r²SCAN run on SrZn2Ga5 [Immm] finished: strontium electric field gradient (Vzz) = 2.02 ×10²¹ V/m², ηQ(Sr) = 0.19, absolute value of eQV_zz/h at the strontium nucleus = 14.9 MHz, maximum strontium nuclear quadrupole resonance (NQR) frequency = 2.47 MHz, zinc electric field gradient (Vzz) = 2.79 ×10²¹ V/m², ηQ(Zn) = 0.36
r2SCAN+rVV10 run on C2H5N3OS [No. 14] finished: oxygen electric field gradient (Vzz) = -14.2 ×10²¹ V/m², ηQ(O) = 0.27, absolute value of eQV_zz/h at the oxygen nucleus = 8.80 MHz, maximum oxygen nuclear quadrupole resonance (NQR) frequency = 2.60 MHz, sulfur electric field gradient (Vzz) = 22.3 ×10²¹ V/m², ηQ(S) = 0.42
r²SCAN run on AgCaAs [No. 62] finished: arsenic electric field gradient (Vzz) = 12.7 ×10²¹ V/m², ηQ(As) = 0.46, absolute value of eQV_zz/h at the arsenic nucleus = 95.9 MHz, maximum arsenic nuclear quadrupole resonance (NQR) frequency = 49.6 MHz
r²SCAN run on Mg8Pd2Ga [Cm] finished: gallium electric field gradient (Vzz) = 2.60 ×10²¹ V/m², ηQ(Ga) = 0.57, absolute value of eQV_zz/h at the gallium nucleus = 10.7 MHz, maximum gallium nuclear quadrupole resonance (NQR) frequency = 5.65 MHz
r²SCAN run on Sn2Cu4Hf3 [No. 189] finished: hafnium electric field gradient (Vzz) = -7.60 ×10²¹ V/m², ηQ(Hf) = 0.44, absolute value of eQV_zz/h at the hafnium nucleus = 620 MHz, maximum hafnium nuclear quadrupole resonance (NQR) frequency = 130 MHz, tin electric field gradient (Vzz) = -7.23 ×10²¹ V/m², ηQ(Sn) = 0.00
r²SCAN run on Pd2Ni2Ti2HfAs4 [No. 6] finished: hafnium electric field gradient (Vzz) = -12.3 ×10²¹ V/m², ηQ(Hf) = 0.82, absolute value of eQV_zz/h at the hafnium nucleus = 1000 MHz, maximum hafnium nuclear quadrupole resonance (NQR) frequency = 199 MHz
r²SCAN run on La3GeC [No. 26] finished: germanium electric field gradient (Vzz) = 5.89 ×10²¹ V/m², ηQ(Ge) = 0.23, absolute value of eQV_zz/h at the germanium nucleus = 27.9 MHz, maximum germanium nuclear quadrupole resonance (NQR) frequency = 4.63 MHz, carbon electric field gradient (Vzz) = -0.16 ×10²¹ V/m², ηQ(C) = 0.50
r²SCAN run on La2CaH8 [No. 71] finished: calcium electric field gradient (Vzz) = 1.60 ×10²¹ V/m², ηQ(Ca) = 0.07, absolute value of eQV_zz/h at the calcium nucleus = 1.58 MHz, maximum calcium nuclear quadrupole resonance (NQR) frequency = 0.339 MHz, lanthanum electric field gradient (Vzz) = -5.38 ×10²¹ V/m², ηQ(La) = 0.43
r²SCAN run on SnSrTl2O6 [No. 146] finished: strontium electric field gradient (Vzz) = 4.95 ×10²¹ V/m², ηQ(Sr) = 0.00, absolute value of eQV_zz/h at the strontium nucleus = 36.5 MHz, maximum strontium nuclear quadrupole resonance (NQR) frequency = 6.08 MHz, tin electric field gradient (Vzz) = 1.01 ×10²¹ V/m², ηQ(Sn) = 0.00
r2SCAN+rVV10 run on Fr2IBr [No. 166] finished: francium electric field gradient (Vzz) = 0.57 ×10²¹ V/m², ηQ(Fr) = 0.00, iodine electric field gradient (Vzz) = 1.51 ×10²¹ V/m², ηQ(I) = 0.00, absolute value of eQV_zz/h at the iodine nucleus = 25.1 MHz, maximum iodine nuclear quadrupole resonance (NQR) frequency = 7.53 MHz
r²SCAN run on AgZn2In2 [P4/mbm] finished: indium electric field gradient (Vzz) = 6.05 ×10²¹ V/m², ηQ(In) = 0.81, absolute value of eQV_zz/h at the indium nucleus = 113 MHz, maximum indium nuclear quadrupole resonance (NQR) frequency = 17.8 MHz
r²SCAN run on NiCu5Zn2 [P4/mmm] finished: nickel electric field gradient (Vzz) = -2.24 ×10²¹ V/m², ηQ(Ni) = 0.00, absolute value of eQV_zz/h at the nickel nucleus = 8.78 MHz, maximum nickel nuclear quadrupole resonance (NQR) frequency = 4.39 MHz
r²SCAN run on Ir2RhSc4 [No. 166] finished: rhodium electric field gradient (Vzz) = -1.22 ×10²¹ V/m², ηQ(Rh) = 0.00
r²SCAN run on Ag2La2Sr [No. 63] finished: strontium electric field gradient (Vzz) = -1.85 ×10²¹ V/m², ηQ(Sr) = 0.88, absolute value of eQV_zz/h at the strontium nucleus = 13.6 MHz, maximum strontium nuclear quadrupole resonance (NQR) frequency = 2.12 MHz
r²SCAN run on Zn5In [C2/m] finished: indium electric field gradient (Vzz) = 19.8 ×10²¹ V/m², ηQ(In) = 0.15, absolute value of eQV_zz/h at the indium nucleus = 370 MHz, maximum indium nuclear quadrupole resonance (NQR) frequency = 61.5 MHz
r2SCAN+rVV10 run on IrAg3I2Cl6 [No. 12] finished: iodine electric field gradient (Vzz) = -43.2 ×10²¹ V/m², ηQ(I) = 0.59, absolute value of eQV_zz/h at the iodine nucleus = 718 MHz, maximum iodine nuclear quadrupole resonance (NQR) frequency = 203 MHz